First-principles data

Cs2Sb (R-3m), temperature: 300 by Boltzmann equation in PET-MAD, on a structure that the potential relaxed and DFT didn't -> share of the lattice thermal conductivity that is tunnelling between modes at 300 K by the Boltzmann equation in a learned potential 19.00 %, share of the heat-carrying phonons' scattering that is by four-phonon collisions at 300 K by the Boltzmann equation in a learned potential 24.0 %, free path beyond which half of the heat is carried at 300 K by the Boltzmann equation in a learned potential 8.3 nm, lattice thermal conductivity along a at 300 K by the Boltzmann equation in a learned potential 0.42 W/(m K), lattice thermal conductivity along b at 300 K by the Boltzmann equation in a learned potential 0.42 W/(m K), lattice thermal conductivity along c at 300 K by the Boltzmann equation in a learned potential 0.45 W/(m K)